r2SCAN+U gives RaAg2MnV2O8 [P-3, No. 147] a density of 6.06 g/cm³ and an energy above competing phases of 1 meV/atom.